BLYP predicts that orthorhombic LiTcO4 (Cmcm) has a unit cell volume of 353.9 Å³ and a number of formula units Z of 4.
DFT (LDA) predicts that tetragonal Ba2Y2Sc2HfRu2As2O8 (I4/mmm) has a volume of the unit cell (Z = 2) of 544.2 Å³.
rVV10 gives rhombohedral Hf2TiSe6 (R-3) a unit cell volume (hexagonal axes) of 667.1 Å³, a number of atoms in the cell of 27 and a volume per atom of 24.71 Å³.
DFT-r2SCAN gives cubic Be3CdS4 (P-43m) a volume of the conventional unit cell of 135.8 Å³ and a number of atoms in the cell of 8.
optB86b-vdW gives tetragonal CdPt4PdSb (P4/mmm) a conventional cell volume (7 atoms) of 122.6 Å³ and a volume per atom of 17.51 Å³.
DFT (LDA) gives tetragonal Sr3CaCu2Sb2 (P-4m2) a volume of the conventional unit cell of 213.0 Å³, a number of atoms in the cell of 8 and a volume per atom of 26.62 Å³.
DFT-r2SCAN predicts that Cu2InGaO4 (C2/m) has a unit cell volume of 196.3 Å³ and a number of formula units Z of 2.
LC-ωPBE predicts that Fr4Zn2Cd2SbAs3 (Imm2) has a cell volume of 821.5 Å³ and a number of formula units Z of 2.
r2SCAN+rVV10 predicts that monoclinic Rb2KAlO3 (C2/m) has a volume of the conventional unit cell (28 atoms) of 511.3 Å³.
DFT-r2SCAN gives tetragonal YCu2As2 (I4/mmm) a unit cell volume (10 atoms) of 174.6 Å³ and a volume per atom of 17.46 Å³.
DFT (LDA) gives tetragonal TiAu2 (I4/mmm) a conventional cell volume (Z = 2) of 96.06 Å³.
r2SCAN+rVV10 gives monoclinic C14H10Cl4Fe2N8 (P2_1/c) a unit cell volume of 848.2 Å³ and a number of atoms in the cell of 76.
DFT-PBEsol gives trigonal MgLaCu2Ge2 (P-3m1) a unit-cell volume (Z = 1) of 108.0 Å³.
r2SCAN+rVV10 gives HgSi2O4Cl2 (P-1) a unit cell volume (72 atoms) of 1329 Å³.
MACE-MPA-0 (machine-learned potential) gives tetragonal Zr8Mo (I4/mmm) a unit cell volume (Z = 2) of 405.4 Å³.
DFT-HSE06 predicts that monoclinic InGa2Al3As4BiSb (Cm) has a unit cell volume (24 atoms) of 628.0 Å³ and a volume per atom of 26.17 Å³.
DFT-r2SCAN gives CuAu-ordered InGaP2 (P-4m2) a volume of the unit cell of 91.56 Å³, a number of atoms in the cell of 4 and a volume per atom of 22.89 Å³.
DFT-PBEsol predicts that orthorhombic NbV2P (Cmcm) has a unit cell volume of 220.2 Å³, a number of formula units Z of 4 and a volume per atom of 13.76 Å³.
optB86b-vdW predicts that monoclinic WO3 (P2_1/c) has a cell volume of 419.2 Å³ and a number of formula units Z of 8.
r2SCAN+rVV10 gives monoclinic Nb2TiSe6 (C2/m) a cell volume of 396.3 Å³ and a number of atoms in the cell of 18.
DFT-r2SCAN gives tetragonal TaVO5 (P4/nmm) a unit cell volume (Z = 2) of 184.2 Å³ and a volume per atom of 13.16 Å³.
DFT-PBE predicts that tetragonal Sr2AsH (P4/mmm) has a unit-cell volume of 108.3 Å³, a number of formula units Z of 1 and a volume per atom of 27.09 Å³.
r2SCAN+U predicts that mawbyite (PbFe2(AsO4)2(OH)2) has a conventional cell volume (34 atoms) of 395.1 Å³.
DFT-r2SCAN gives rhombohedral Gd7FeSc8O16 (R-3m) a conventional cell volume (hexagonal axes, Z = 3) of 1624 Å³ and a volume per atom of 16.92 Å³.